r²SCAN and r²SCAN+rVV10 gives Ge2SiSe6 [C2/c] an electronic dielectric constant of 7.00, a lattice contribution to the permittivity ε_latt of 2.69, a refractive index of 2.65, a refractive index anisotropy (Δn) of 0.151, a normal-incidence reflectivity from ε_∞ of 0.204 and an electronic polarizability volume of 38.2 Å³ per formula unit. r²SCAN and r²SCAN+rVV10 predicts that ZnCd4Te5 [R3m] has an electronic dielectric constant of 7.61, a lattice contribution to the permittivity ε_latt of 3.00, a refractive index of 2.76, a refractive index anisotropy (Δn) of 0.008, a normal-incidence reflectivity from ε_∞ of 0.219 and an electronic polarizability volume of 54.7 Å³ per formula unit. r2SCAN gives CuYSe2 [P3m1] an electronic dielectric constant of 8.57, a lattice contribution to the permittivity ε_latt of 6.35, a refractive index of 2.93, a refractive index anisotropy (Δn) of 0.059, a normal-incidence reflectivity from ε_∞ of 0.241 and an electronic polarizability volume of 15.8 Å³ per formula unit. r2SCAN gives AgYO2 [R-3m] an electronic dielectric constant of 4.60, a lattice contribution to the permittivity ε_latt of 5.34, a refractive index of 2.14, a refractive index anisotropy (Δn) of 0.059, a normal-incidence reflectivity from ε_∞ of 0.133 and an electronic polarizability volume of 8.59 Å³ per formula unit. r²SCAN+U and HSE06 predicts that Na5Fe3F14 [P21/c] (remark: has imaginary modes) has an electronic dielectric constant of 2.12, a refractive index of 1.45, a refractive index anisotropy (Δn) of 0.010, a normal-incidence reflectivity from ε_∞ of 0.034, an electronic polarizability volume of 18.0 Å³ per formula unit and a highest polar longitudinal optical phonon frequency of 629 1/cm. r2SCAN predicts that TaScSr2O6 [C2/m] has an electronic dielectric constant of 4.29, a lattice contribution to the permittivity ε_latt of 30.0, a refractive index of 2.07, a refractive index anisotropy (Δn) of 0.014, a normal-incidence reflectivity from ε_∞ of 0.122 and an electronic polarizability volume of 16.4 Å³ per formula unit. HSE06 predicts that BiYO4 [P2/c] has an electronic dielectric constant of 4.92, a refractive index of 2.22, a refractive index anisotropy (Δn) of 0.088, a normal-incidence reflectivity from ε_∞ of 0.143 and an electronic polarizability volume of 10.7 Å³ per formula unit. HSE06 predicts that WTe2 [P-6m2] has an electronic dielectric constant of 12.9, a refractive index of 3.59, a refractive index anisotropy (Δn) of 1.486, a normal-incidence reflectivity from ε_∞ of 0.319 and an electronic polarizability volume of 15.2 Å³ per formula unit. r2SCAN predicts that ZrPt2O6 [P-31m] has an electronic dielectric constant of 7.22, a lattice contribution to the permittivity ε_latt of 10.9, a refractive index of 2.69, a refractive index anisotropy (Δn) of 0.297, a normal-incidence reflectivity from ε_∞ of 0.209 and an electronic polarizability volume of 16.7 Å³ per formula unit. HSE06 gives Al4GeS7 [Pmn21] an electronic dielectric constant of 4.53, a refractive index of 2.13, a refractive index anisotropy (Δn) of 0.082, a normal-incidence reflectivity from ε_∞ of 0.130 and an electronic polarizability volume of 37.0 Å³ per formula unit. HSE06 gives FeMgF6 [P-1] an electronic dielectric constant of 2.57, a refractive index of 1.60, a refractive index anisotropy (Δn) of 0.095, a normal-incidence reflectivity from ε_∞ of 0.054 and an electronic polarizability volume of 7.87 Å³ per formula unit. r2SCAN predicts that RbInS2 [C2/c] has an electronic dielectric constant of 4.03. HSE06 gives Sr2Zn2O2TeS [P3m1] an electronic dielectric constant of 4.75, a refractive index of 2.18, a refractive index anisotropy (Δn) of 0.238, a normal-incidence reflectivity from ε_∞ of 0.138 and an electronic polarizability volume of 22.6 Å³ per formula unit. HSE06 gives Sr2Zn2O2SeS [P3m1] an electronic dielectric constant of 4.39, a refractive index of 2.10, a refractive index anisotropy (Δn) of 0.188, a normal-incidence reflectivity from ε_∞ of 0.125 and an electronic polarizability volume of 20.2 Å³ per formula unit. HSE06 gives SnGeS2 [Pmn21] an electronic dielectric constant of 11.4, a refractive index of 3.38, a refractive index anisotropy (Δn) of 0.227, a normal-incidence reflectivity from ε_∞ of 0.295 and an electronic polarizability volume of 16.8 Å³ per formula unit. HSE06 gives LaMo3(BO3)4 [R32] an electronic dielectric constant of 3.76, a refractive index of 1.94, a refractive index anisotropy (Δn) of 0.067, a normal-incidence reflectivity from ε_∞ of 0.102 and an electronic polarizability volume of 25.9 Å³ per formula unit. HSE06 gives GaInZn3O6 [R3m] an electronic dielectric constant of 3.76, a refractive index of 1.94, a refractive index anisotropy (Δn) of 0.005, a normal-incidence reflectivity from ε_∞ of 0.102 and an electronic polarizability volume of 14.8 Å³ per formula unit. r2SCAN gives Li4NH [I41/a] an electronic dielectric constant of 4.60, a lattice contribution to the permittivity ε_latt of 6.29, a refractive index of 2.14, a refractive index anisotropy (Δn) of 0.134, a normal-incidence reflectivity from ε_∞ of 0.132 and an electronic polarizability volume of 7.47 Å³ per formula unit. r2SCAN predicts that Mg2AgF5 [Cmcm] has an electronic dielectric constant of 2.24, a lattice contribution to the permittivity ε_latt of 3.67, a refractive index of 1.50, a refractive index anisotropy (Δn) of 0.016, a normal-incidence reflectivity from ε_∞ of 0.040 and an electronic polarizability volume of 6.91 Å³ per formula unit. HSE06 gives rock-salt MgTe an electronic dielectric constant of 7.69, a refractive index of 2.77, a refractive index anisotropy (Δn) of 0.000, a normal-incidence reflectivity from ε_∞ of 0.221 and an electronic polarizability volume of 8.57 Å³ per formula unit. r²SCAN and r²SCAN+rVV10 predicts that Ba2ZnSbN [P21/m] has an electronic dielectric constant of 8.65, a lattice contribution to the permittivity ε_latt of 13.1, a refractive index of 2.94, a refractive index anisotropy (Δn) of 0.678, a normal-incidence reflectivity from ε_∞ of 0.243 and an electronic polarizability volume of 24.2 Å³ per formula unit. HSE06 gives CoAgS2 [R-3m] an electronic dielectric constant of 9.51, a refractive index of 3.08, a refractive index anisotropy (Δn) of 0.189, a normal-incidence reflectivity from ε_∞ of 0.260 and an electronic polarizability volume of 12.1 Å³ per formula unit. HSE06 predicts that C4H8Cl3MnN [Cmc21] has an electronic dielectric constant of 2.77, a refractive index of 1.66, a refractive index anisotropy (Δn) of 0.122, a normal-incidence reflectivity from ε_∞ of 0.062 and an electronic polarizability volume of 17.6 Å³ per formula unit. r2SCAN gives BaHfB2O6 [R-3] an electronic dielectric constant of 3.19, a lattice contribution to the permittivity ε_latt of 9.56, a refractive index of 1.79, a refractive index anisotropy (Δn) of 0.133, a normal-incidence reflectivity from ε_∞ of 0.080 and an electronic polarizability volume of 13.1 Å³ per formula unit. HSE06 gives W2ScCuO8 [P-1] an electronic dielectric constant of 4.85, a refractive index of 2.20, a refractive index anisotropy (Δn) of 0.251, a normal-incidence reflectivity from ε_∞ of 0.141 and an electronic polarizability volume of 19.2 Å³ per formula unit. r2SCAN predicts that BaSiF6 [Fm-3m] (remark: has imaginary modes) has an electronic dielectric constant of 1.75, a refractive index of 1.32, a refractive index anisotropy (Δn) of 0.000, a normal-incidence reflectivity from ε_∞ of 0.019, an electronic polarizability volume of 7.48 Å³ per formula unit and a highest polar longitudinal optical phonon frequency of 808 1/cm. r2SCAN gives Ir2SrP2 [P3221] an electronic dielectric constant of 32.7, a lattice contribution to the permittivity ε_latt of 13.0, a refractive index of 5.72, a refractive index anisotropy (Δn) of 0.602, a normal-incidence reflectivity from ε_∞ of 0.493 and an electronic polarizability volume of 20.3 Å³ per formula unit. HSE06 predicts that Bi2Ba4S [I4/mmm] has an electronic dielectric constant of 9.03, a refractive index of 3.00, a refractive index anisotropy (Δn) of 0.145, a normal-incidence reflectivity from ε_∞ of 0.251 and an electronic polarizability volume of 53.8 Å³ per formula unit. Experiment gives InF3 (R-3c) a refractive index of 1.453 (at 589 nm). r2SCAN gives InF3 [R-3c] an electronic dielectric constant of 2.23, a lattice contribution to the permittivity ε_latt of 3.83, a refractive index of 1.49, a refractive index anisotropy (Δn) of 0.016, a normal-incidence reflectivity from ε_∞ of 0.039 and an electronic polarizability volume of 4.09 Å³ per formula unit. HSE06 gives BeCdTe2 [Pmc21] an electronic dielectric constant of 6.99, a refractive index of 2.64, a refractive index anisotropy (Δn) of 0.068, a normal-incidence reflectivity from ε_∞ of 0.204 and an electronic polarizability volume of 17.8 Å³ per formula unit. r²SCAN and r²SCAN+rVV10 gives AgC6F5 [Cmcm] an electronic dielectric constant of 3.03, a lattice contribution to the permittivity ε_latt of 0.53, a refractive index of 1.74, a refractive index anisotropy (Δn) of 0.307, a normal-incidence reflectivity from ε_∞ of 0.073 and an electronic polarizability volume of 14.5 Å³ per formula unit. r2SCAN predicts that KIO3 [R3c] has an electronic dielectric constant of 3.29, a frequency of the lowest Γ-point optical mode of 32 1/cm, a max. Gamma-point phonon frequency (incl. LO/TO splitting) of 812 1/cm and a mean polar phonon frequency of 58 1/cm.